We ran r2SCAN meta-GGA on Pd4Au3Ga (I4/mmm) and found that its rigidity modulus is 39.9 GPa, its Young's modulus E is 111 GPa, its lateral contraction ratio ν is 0.39, its D_calc is 14.3 g/cc, its bulk modulus is 166 GPa and its universal anisotropy index A^U is 2.5.

We ran r2SCAN+rVV10 on silicon ditelluride (P2₁/c) and found that its 3p orbital population per Si atom (occupied states) is 2.5, its 5s orbital population per Te atom (occupied states) is 1.8, its occupied Te 5s band centre relative to the VBM is -10.70 eV, its 5p orbital population per Te atom (occupied states) is 4.2 and its occupied Te 5p band centre relative to the VBM is -2.35 eV.

We ran SevenNet-l3i5 (machine-learned potential) on CsRbHfCl₄Br₂ (I4̄m2) and found that its volume is 35.0 Å³/atom.

When Si on Al's site in GaAlO3 (R32) (in the growth that favours it most) is calculated with r2SCAN with HSE06 band edges, the formation energy (charge +1, Fermi level at VBM) is -2.66 eV, the formation energy (charge 0, Fermi level at VBM) is 3.33 eV and the formation energy (charge -1, Fermi level at VBM) is 10.11 eV.

We ran r2SCAN+rVV10 on La₂GaBi (Cmcm) and found that its volume is 32.8 Å³/atom.

When RbAgS (P6̄m2) is calculated with DFT-LDA, the volume is 24.9 Å³/atom.

When InAl₃P₂SbAs (Amm2) (P = 3 GPa) is calculated with HISS+SOC, the theoretical energy gap is 0.61 eV.

When Mg₂MnNi₃ (P6₃/mmc) is calculated with r2SCAN meta-GGA, the reflectance at a wavelength of 450 nm is 53 %, the reflectance at a wavelength of 550 nm is 57 %, the reflectance at a wavelength of 633 nm is 63 % and the reflectance at a wavelength of 650 nm is 63 %.

We ran r2SCAN meta-GGA on Pb(N₃)Cl (P2₁/m) and found that its formation energy relative to the convex hull is 293 meV per atom, its E_coh is 3.83 eV/atom, its D_calc is 5.51 g/cc and its SOC-corrected formation energy is -0.068 eV/atom.

When CsRb₂CrCl₆ (P2₁/c) is calculated with r2SCAN+U+rVV10, the principal component of the electric field gradient at the cesium site is 4.82 ×10²¹ V/m², the electric field gradient asymmetry η at the cesium nucleus is 0.80, the modulus of the cesium nuclear quadrupole coupling e²Qq/h is 0.400 MHz, the Cs NQR frequency ν_NQR (highest line) is 0.080 MHz, the principal component of the electric field gradient at the rubidium site is 2.96 ×10²¹ V/m² and the electric field gradient asymmetry η at the rubidium nucleus is 0.74.

We ran r2SCAN meta-GGA on Ag₂MnAuCl₆ (P1) and found that its mean Mn spin magnetic moment including the spin polarization it induces is 4 μB.

We ran r2SCAN meta-GGA on LaPd₅In₂ (Immm) and found that its theoretical energy gap is 0.00 eV.